Calculated properties

crystal & space group & case & functional & result \\
\hline
gadolinium yttrium vanadium oxide (GdY3V4O16) & C222 & temp. 600 K & r2SCAN meta-GGA & lattice thermal conductivity κ_L 3.6 W/m-K; isotope-pure lattice thermal conductivity (LTC) 3.6 W/m-K; lattice thermal conductivity of a polycrystal with 100 nm grains 3.0 W/m-K; lattice contribution to the thermal diffusivity 1.3 mm²/s; volumetric specific heat at constant volume 2.80 MJ/(m³ K); heat-capacity-weighted anharmonic linewidth (% of frequency) 4.5 \\
LaMnNi2 intermetallic & R-3m & - & r2SCAN meta-GGA & stiffness coefficient c11 149 GPa; stiffness coefficient c12 48.3 GPa; stiffness coefficient c13 55.9 GPa; stiffness coefficient c33 124 GPa; stiffness coefficient c44 20.2 GPa; stiffness coefficient c14 -3.3 GPa \\
V3Mo3Pd2 & R32 & - & HSE06 hybrid DFT & N(E) within ~0.2 eV of E_F 0.774 states/eV per atom \\
ZnZr(SO4)3 & R3c & - & r2SCAN+SOC & spin splitting ΔE_VB 0.00 meV; energy separation of the spin-split conduction bands 1 meV \\